Computed values

Ge-S-Se glass (47 at.% S and 5 at.% Se, balance Ge) was studied in r2SCAN+rVV10 (remark: a learned potential made the glass), where its density equals 3.714 g/cm³, its Young's modulus equals 33.6 GPa, its mean coordination equals 2.93, its mean bond length equals 2.361 Å and its formation energy equals -0.179 eV/atom. Within hybrid DFT (HSE06), ordered Cs₃Ta₀.₅Nb₀.₅Te₄ in P4̄3m is found to have a calculated band gap of 2.1 eV.